DFT results

Crystal	Space group	System	Theory	Remark	Surface energy per unit area [J m⁻²]
YBi₇Mo₄O₂₄	P1	(01-1) face	r2SCAN	-	0.58
TlCdSbCl₆	P312	(11-20) face, film thickness 10.2 Å	PBEsol	-	0.14
Cr₄InAlC₂	P-6m2	(11-20) face, film thickness 4.3 Å	MACE-MPA-0 (machine-learned potential)	-	2.14
Hf₄ZrC₄	P-1	(103) face	r2SCAN	-	1.95
Sn2SeS	R3m	(0001) surface	r2SCAN+rVV10	-	0.14
Li₂Ba₄SrGa₂P₄H₂S₂	P2₁/c	(201) face	r2SCAN	-	0.38
Cs₂HfCl₄Br₂	C2/m	(100) face, film thickness 12.7 Å	r2SCAN	-	0.12
Ta₄NiB	P4/nbm	(332) face, nonmagnetic calculation	r2SCAN	-	2.91
Ir₄Zn₅	I4/mmm	(110) face, film thickness 16.9 Å	HSEsol	doubtful: it includes the strain energy of another functional's geometry	2.70
InGa₂P₂Sb	Imm2	(010) face, film thickness 6.2 Å	r2SCAN	-	0.71
Ba6SrBr14	R-3	(21-31) surface	r2SCAN	-	0.18
antiperovskite Fe₃NiN	-	(110) face	r2SCAN	-	1.88
CaSeO₃	P2₁/c	(001) face, O-terminated, with Ca beneath	r2SCAN	-	0.59
CaIrSn₂	Cmcm	(170) face	r2SCAN	-	0.87
AuCu3-type Pu₃Ga	-	(311) face, film thickness 4.0 Å	LDA	not the ground state	1.66
K₃Hg₈In₃	Immm	(100) face	r2SCAN+rVV10	-	0.43